{"compound": "NiPt3Si4", "space_group": "P21/m", "method": "DFT-PBEsol", "ΔEf [eV per atom]": -0.7}
{"compound": "Y4Ni3Ge", "space_group": "Pmm2", "method": "DFT (r2SCAN)", "shear modulus μ [GPa]": 24.9, "elastic modulus [GPa]": 67.7, "Poisson coefficient": 0.36, "calculated density [g/cm^3]": 5.99, "bulk modulus −V(∂P/∂V) [GPa]": 79.7, "elastic anisotropy index Aᵁ": 0.55}
{"compound": "SrZn2GaSi", "space_group": "I4mm", "method": "DFT (r2SCAN)", "bulk modulus K [GPa]": 67}
{"compound": "A15 Nb3Au", "system": "+3% biaxial strain in the (111) plane", "method": "DFT (r2SCAN)", "wavenumber of the lowest-lying optical phonon at the Brillouin zone centre (negative if imaginary) [cm-1]": 74.10}
{"compound": "AgP3O8", "space_group": "C2/m", "method": "DFT (r2SCAN)", "frequency of the strongest IR mode [cm-1]": 948, "integrated intensity of the strongest infrared absorption band [km/mol]": 1839, "infrared intensity sum [km/mol]": 10552, "maximum polar LO phonon wavenumber [cm-1]": 1310}
{"compound": "Sr4PbI4", "space_group": "C2/m", "method": "r2SCAN+rVV10", "energy above the convex hull [meV/atom]": 0.0, "cohesive energy (E_coh) [eV per atom]": 3.39, "calculated density [g/cm^3]": 4.64, "formation energy E_f calculated with spin–orbit coupling (SOC) [eV per atom]": -1.532}
{"compound": "Li7Mg5Ni4Ag2", "space_group": "Cm", "system": "-1% biaxial strain in the (001) plane", "method": "PET-OMAD-S (machine-learned potential)", "strain energy per atom [meV/atom]": 0.992, "mean in-plane normal stress in the tension-positive convention [GPa]": -1.080}
{"compound": "cubic ZrRu(110) covered by face-centered cubic Pt(100), lattice match 3", "method": "r2SCAN+rVV10", "work of separation [J/m²]": 5.60, "shortest nearest-neighbor distance across the interface [Å]": 2.62, "contact potential [eV]": 1.55}